| crystal | space group | method | remark | result |
|---|---|---|---|---|
| Sr2UPbO6 | Fm-3m, No. 225 | PBEsol | - | unit cell volume (40 atoms) 687.4 Å³ |
| In4NPAs2 | R3m, No. 160 | LDA | - | volume of the unit cell (hexagonal axes, 24 atoms) 567.1 Å³ |
| CaPtGe2 | Cmcm | r2SCAN | - | unit cell volume (Z = 8) 629.8 Å³ |
| CrCu5 | Cmmm, No. 65 | r2SCAN | not the ground state | volume of the conventional unit cell 145.3 Å³; number of formula units Z 2 |
| AlBNAs | P-6m2, No. 187 | r²SCAN+rVV10 | - | cell volume (Z = 1) 67.55 Å³; volume per atom 16.89 Å³ |
| Nb3Ag2 | Fmmm | PBEsol | - | cell volume V 344.2 Å³; number of atoms in the cell 20 |
| Ge3Si5 | Amm2, No. 38 | SevenNet-l3i5 (machine-learned potential) | - | unit-cell volume 344.6 Å³; number of formula units Z 2; volume per atom 21.54 Å³ |
| KMnF2Cl2 | P4/mmm, No. 123 | PBEsol | - | volume of the conventional unit cell (Z = 1) 117.8 Å³ |
| V5NiIn2 | I4/mcm, No. 140 | r2SCAN | - | unit cell volume 502.1 Å³; number of formula units Z 4 |
| ordered Si0.25Ge0.75O2 | P-4, No. 81 | PBEsol | - | unit-cell volume (12 atoms) 189.2 Å³; volume per atom 15.76 Å³ |
| Te2MoO9 | P-3m1 | PBEsol | - | conventional cell volume (Z = 1) 162.3 Å³; volume per atom 13.53 Å³ |
| NaH | Fm-3m | PBE | - | unit-cell volume (Z = 4) 113.2 Å³ |